Computed values

[PBE] LiZnSb [F-43m]: conventional cell volume (12 atoms) = 262.2 Å³
[PBEsol] Ag2 Br6 Ru1 [Fm3̄m, No. 225] (remark: not the ground state): conventional cell volume = 918.1 Å³, number of formula units Z = 4
[r2SCAN] NaCu2TiO4 [I-42m]: conventional cell volume (16 atoms) = 182.6 Å³
[r²SCAN+rVV10] skutterudite CoAs₃: conventional cell volume (32 atoms) = 545.3 Å³